DFT results

HfPtSSe3 [P3m1] by rVV10 => lowest zone-centre optic mode frequency (negative when imaginary) 23.24 cm⁻¹
HgAg2SI2 [Cmc21] by r2SCAN+rVV10 => electric field gradient (EFG) V_zz at iodine nuclei 5.72 ×10²¹ V/m², I-site field-gradient asymmetry parameter 0.97, I quadrupolar coupling constant C_Q (absolute value) 95.1 MHz, frequency of the uppermost I NQR line 25.3 MHz
Al5Mn2Zr [I4/mmm] by r2SCAN => density of states at the Fermi level 0.32 per eV per atom
TaTlS3 [Pnma], point defect Ti_Ta by r2SCAN with HSE06 band edges => transition level (+1/−1) above E_v 0.44 eV, transition level (+1/−1) below E_c 0.65 eV